Computed values

Crystal & Symmetry & Theory & Result \\
\hline
Al2 As1 Sb1 & #115 & DFT (PBEsol) & unit cell volume 104.0 Å³; number of formula units Z 1; volume per atom 26.01 Å³ \\
Ca2 Mn1 O6 Os1 & #14 & DFT (PBE) & cell volume 226.4 Å³; number of atoms in the cell 20 \\
Al1 C1 N1 W1 & #156 & AM05 & unit cell volume (4 atoms) 46.86 Å³ \\
Li3La3Tl2In & P-62m & DFT (r2SCAN) & unit-cell volume (9 atoms) 248.7 Å³ \\
B2 Fe1 O6 Sn1 & #2 & PBE+U & unit cell volume 102.5 Å³; number of formula units Z 1 \\
cubic perovskite strontium stannate & - & DFT (PBEsol) & unit cell volume (Z = 1) 66.95 Å³ \\
CsNaSnF6 & Pbcn & DFT (r2SCAN) & conventional cell volume 1237 Å³; number of formula units Z 8 \\
C15 LaRh2 & - & rev-vdW-DF2 & volume of the unit cell 445.9 Å³; number of formula units Z 8 \\
TiRhZn & P4mm & SOGGA & volume of the unit cell (Z = 2) 84.86 Å³; volume per atom 14.14 Å³ \\
Al1 In2 N4 Sc1 & #12 & DFT (r2SCAN) & cell volume (16 atoms) 180.1 Å³ \\
Ca2 Mn3 O8 & #12 & DFT (PBE) & unit cell volume (Z = 2) 305.0 Å³ \\
Ag1 Hf2 La1 O6 & #123 & DFT (PBE) & volume of the unit cell (Z = 1) 137.8 Å³; volume per atom 13.78 Å³ \\
Fe2Te3Se & Pm & DFT (PBEsol) & unit-cell volume 115.7 Å³; number of atoms in the cell 6 \\
Mg1 P4 Pd5 & #58 & r2SCAN+rVV10 & unit cell volume 312.2 Å³; number of atoms in the cell 20 \\
Mo1 O2 Sc1 & #2 & DFT (r2SCAN) & conventional cell volume (Z = 12) 613.4 Å³; volume per atom 12.78 Å³ \\
Au1 O1 S1 Y1 & #67 & DFT-LDA & volume of the conventional unit cell (Z = 4) 266.5 Å³ \\
Mg2SSe & P-4m2 & PW91 & unit cell volume (4 atoms) 99.47 Å³; volume per atom 24.87 Å³ \\
Ge2 Se4 Ta1 & #164 & r2SCAN+rVV10 & unit cell volume (63 atoms) 1445 Å³ \\
Cd3Y2In3 & P-6m2 & PET-OMat-S (machine-learned potential) & cell volume V (8 atoms) 223.0 Å³ \\
tetragonal thallium monoselenide & #140 & DFT (r2SCAN) & conventional cell volume 470.1 Å³; number of atoms in the cell 16 \\
As1 Hf1 Rb1 S1 & #11 & DFT (r2SCAN) & conventional cell volume 205.4 Å³; number of formula units Z 2 \\
Ga3 O6 Sc1 & #146 & DFT (PBE) & unit cell volume (hexagonal axes, 30 atoms) 315.8 Å³ \\
AgGe2P3 & Imm2 & DFT-LDA & cell volume (12 atoms) 241.2 Å³ \\
ordered inverse spinel magnesium orthostannate & #91 & DFT (r2SCAN) & unit cell volume 322.8 Å³; number of atoms in the cell 28; volume per atom 11.53 Å³ \\
wurtz-kesterite Li2ZnSnSe4 & - & rVV10 & unit cell volume (Z = 2) 407.4 Å³; volume per atom 25.46 Å³ \\
orthorhombic silicon diselenide & #72 & rev-vdW-DF2 & cell volume 331.7 Å³; number of formula units Z 4; volume per atom 27.64 Å³ \\
Co2IrSn & P21/m & DFT (r2SCAN) & cell volume (8 atoms) 113.1 Å³; volume per atom 14.14 Å³ \\
In1 Sb1 Se2 & #123 & DFT (r2SCAN) & unit cell volume (Z = 1) 104.1 Å³ \\
Al4 As4 Bi1 Ga1 & #160 & MACE-MPA-0 (machine-learned potential) & cell volume V (hexagonal axes, 30 atoms) 745.4 Å³ \\
MnPdHg8 & Pm-3m & DFT (r2SCAN) & cell volume 252.6 Å³; number of atoms in the cell 10 \\
Au5 Sc4 Zr1 & #83 & DFT (r2SCAN) & volume of the conventional unit cell (Z = 1) 194.4 Å³ \\
TlIO4 (thallium periodate) & #88 & PET-MAD-S 1.6 (machine-learned potential) & conventional cell volume (Z = 4) 440.4 Å³ \\